First-principles data

* Ca$_{2}$PdO$_{4}$ (Pbam), Pd$_{\mathrm{i}}$ defect: r2SCAN with HSE06 band edges unpaired electrons (charge +2) 0.00, unpaired electrons (charge +1) 1, unpaired electrons (charge 0) 0.00
* CaGeO3 (I41/a), F on O's site, site 16f at 0.07 0.33 0.03: r2SCAN with HSE06 band edges unpaired electrons (charge +1) 0.00, unpaired electrons (charge 0) 1, unpaired electrons (charge -1) 0.00
* Ca$_{3}$Ge$_{4}$ (P6$_{3}$/m), Al$_{\mathrm{Ge}}$ defect, site 6h at 0.37 0.06 0.25: r2SCAN with HSE06 band edges unpaired electrons (charge 0) 1, unpaired electrons (charge -1) 0.00
* Y$_{4}$Ga$_{2}$O$_{9}$ (P2$_{1}$/c), Cr$_{\mathrm{Ga}}$ defect, site 4e at 0.45 0.17 0.12: r2SCAN with HSE06 band edges unpaired electrons (charge +3) 0.00, unpaired electrons (charge +2) 1, unpaired electrons (charge +1) 2, unpaired electrons (charge 0) 3, unpaired electrons (charge -1) 4, unpaired electrons (charge -2) 3
* La$_{2}$YRhO$_{6}$ (P2$_{1}$/c), Rh$_{\mathrm{Y}}$ defect: r2SCAN with HSE06 band edges (remark: further charges may be stable) unpaired electrons (charge 0) 0.00, unpaired electrons (charge -1) 1, unpaired electrons (charge -2) 2
* Al11O15N (P1), C on N's site: r2SCAN with HSE06 band edges unpaired electrons (charge +3) 0.00, unpaired electrons (charge +2) 1, unpaired electrons (charge +1) 0.00, unpaired electrons (charge 0) 1, unpaired electrons (charge -1) 0.00
* Ca$_{3}$AsN (Pnma), V$_{\mathrm{Ca}}$ defect, site 8d at 0.22 0.02 0.72: r2SCAN with HSE06 band edges (remark: further charges may be stable) unpaired electrons (charge -1) 1, unpaired electrons (charge -2) 0.00
* Bi5O7(NO3) (P21/c), Pb on Bi's site, site 4e at 0.3 0.56 0.41: r2SCAN with HSE06 band edges unpaired electrons (charge +2) 1, unpaired electrons (charge +1) 0.00, unpaired electrons (charge -1) 0.00